Calculated properties

| Crystal | Space group | System | Method | Result |
|---|---|---|---|---|
| Cs2NaErCl6 | Fm-3m | electrons | r2SCAN + spin-orbit coupling | Seebeck coefficient S at T = 600 K and doping concentration 1e+18 cm⁻³ -718 uV/K; Seebeck coefficient S at T = 600 K and doping concentration 1e+19 cm⁻³ -520 uV/K; Seebeck coefficient S at T = 600 K and doping concentration 1e+20 cm⁻³ -325 uV/K; Seebeck coefficient S at T = 600 K and doping concentration 1e+21 cm⁻³ -148 uV/K |
| Sc$_{2}$SeZr | Cmcm | - | r²SCAN | mean atomic volume 21 Å³/atom |